Calculated properties

According to PBEsol, Ga2SeS in Pmn21 has a unit cell volume of 189.1 Å³ and a number of formula units Z of 2.
At the LDA level, PtSe2O6F2 in P-3 (remark: doubtful: it relaxed to a cell whose proportions differ from the given one's by over 8%) shows a cell volume of 140.1 Å³, a number of formula units Z of 1 and a volume per atom of 12.73 Å³.
According to r²SCAN, RbZnSb in P213 has a conventional cell volume (12 atoms) of 400.4 Å³.
At the HSE06 level, Li2AlBS4 in I-4 shows a cell volume V (Z = 2) of 276.3 Å³.
According to r2SCAN+rVV10, C14H17BrN2 in P21 has a unit-cell volume of 652.8 Å³ and a number of formula units Z of 2.
According to SevenNet-l3i5+D3(BJ) (machine-learned potential), rhombohedral sodium niobate in R3c has a cell volume (hexagonal axes, Z = 6) of 367.3 Å³ and a volume per atom of 12.24 Å³.
At the r²SCAN level, TlSe-type thallium indium diselenide shows a cell volume V of 461.1 Å³ and a number of atoms in the cell of 16.
According to MACE-MPA-0 (machine-learned potential), Co3Ag3Sn2 in R3m has a unit cell volume (hexagonal axes) of 393.6 Å³ and a number of atoms in the cell of 24.
According to GFN1-xTB (tight binding), MoSi3C4 in P3m1 has a cell volume (Z = 1) of 95.92 Å³.
According to r²SCAN, B2 AuZn in Pm-3m has a volume of the conventional unit cell of 31.20 Å³ and a number of formula units Z of 1.
According to r²SCAN, ZrTa5C5 in C2/m has a unit cell volume (22 atoms) of 269.1 Å³ and a volume per atom of 12.23 Å³.
At the SOGGA11 level, Sc3Co2RhPt6 in C2/m shows a unit cell volume (24 atoms) of 369.3 Å³ and a volume per atom of 15.39 Å³.
According to PBEsol, Zr8Rh2FeNi in P4212 has a volume of the unit cell (24 atoms) of 444.5 Å³.
At the PBEsol level, Ba2Ni5Ge4 in C2/m shows a unit cell volume (Z = 2) of 410.0 Å³ and a volume per atom of 18.64 Å³.
According to r²SCAN, LaAgZnAs2 in P3m1 has a volume of the unit cell (5 atoms) of 114.1 Å³ and a volume per atom of 22.83 Å³.
According to r²SCAN, RhCu3 in Cmmm has a conventional cell volume (Z = 2) of 97.44 Å³.
According to r2SCAN+U+rVV10, CrTa2F12 in P-1 has a unit-cell volume (15 atoms) of 203.4 Å³.
According to HSE06, stannous fluoride (SnF2) in P41212 has a volume of the conventional unit cell of 243.2 Å³, a number of atoms in the cell of 12 and a volume per atom of 20.27 Å³.
At the PET-OMat-S (machine-learned potential) level, HgGaAlS3Se in P1 shows a conventional cell volume (Z = 1) of 170.9 Å³.
At the PBEsol level, Ba2CuO2IBr in I4mm (remark: doubtful: it relaxed to a cell whose proportions differ from the given one's by over 8%) shows a cell volume V (14 atoms) of 322.3 Å³.
According to PBEsol, Pd4Mo in R-3m has a cell volume (hexagonal axes, Z = 3) of 220.8 Å³.
According to PBE, calcium bromide iodide (CaIBr) in I4/m has a volume of the conventional unit cell (Z = 8) of 1033 Å³.
At the rVV10 level, CdGa2GeO6 in P-3m1 shows a unit cell volume of 121.6 Å³ and a number of formula units Z of 1.
At the PBE+D3 level, CrF3 in R-3c (remark: D3 may have made this false) shows a conventional cell volume (hexagonal axes) of 284.2 Å³ and a number of atoms in the cell of 24.